Calculated properties

Al2SiO5 [Pnnm], Cr substituting for Al (6-fold site), 1 in 8; HSE06; calculated widest gap near the Fermi level 5.072 eV; calculated gap between filled and empty levels 5.072 eV; net spin moment of the cell 3 μB; largest spin moment on one atom 2.539 μB [experiment: undoped Al2SiO5 (andalusite, Pnnm): band gap = 9.2 eV (300 K, normal-incidence specular reflectance)]
β1-AlCu3; isotropic Eliashberg theory in r2SCAN; superconducting temperature by isotropic Eliashberg theory 0.0 K
β1-UK2F6(10-10) surface, 22.7 Å film; HISS; largest spin moment on one atom 1.707 μB
K2AgPbF8 [P-1]; r²SCAN; hole mass (at 7° from [1−10]) 7.4 m_e; hole mass (at 15° from the normal to the ab plane) 37 m_e
Bi3GaS6 [Cmc21]; r2SCAN+rVV10; electrons per atom (filled shells, S 3p) 4.7; band centre from the valence band top (filled shells, S 3p) -2.07 eV
RbAs4O6At [P6/mmm]; r2SCAN+rVV10; hole mass (in the ab plane) 0.61 m_e; hole mass (along c) 5.9 m_e
GaAu2NiSc4 [R-3m, No. 166]; r2SCAN+rVV10; calculated band gap 0.00 eV
Sc2MgO4 [Fd-3m, No. 227]; r²SCAN; strongest infrared line 332 cm-1; strongest infrared line's intensity 4993 km/mol; total infrared intensity 6264 km/mol; highest polar longitudinal frequency 700 cm-1